Computed values

| crystal | symmetry | functional | result |
|---|---|---|---|
| CuS | F-43m | r²SCAN | volume of the conventional unit cell (8 atoms) 137.7 Å³ |
| orthorhombic Sn₃Si₂CGe₄ | Imm2, No. 44 | GGA-PBEsol | volume of the conventional unit cell 445.9 Å³; number of formula units Z 2 |
| B-type Nd₂O₃ | - | r²SCAN | volume of the conventional unit cell (30 atoms) 472.8 Å³ |
| tetragonal In₂B₃N₅ | I4̄m2, No. 119 | r²SCAN+D4 | volume of the conventional unit cell (20 atoms) 180.3 Å³; volume per atom 9.014 Å³ |
| monoclinic Fe₆Cr₄PrSi₂ | C2/m, No. 12 | GGA-PBE | volume of the conventional unit cell (Z = 2) 341.1 Å³ |
| tetragonal SrC₂ | - | r²SCAN | volume of the conventional unit cell (Z = 2) 114.8 Å³ |
| monoclinic Au₂Li₂SeS | C2/m, No. 12 | GGA-PBEsol | volume of the conventional unit cell 561.0 Å³; number of formula units Z 4; volume per atom 23.37 Å³ |
| Hf3ZrIr4Sb4 | P-42m | vdW-DF3-opt2 | volume of the conventional unit cell (12 atoms) 257.4 Å³ |